- rutile VO2: PBEsol+U magnetic moment 1.00 μB per formula unit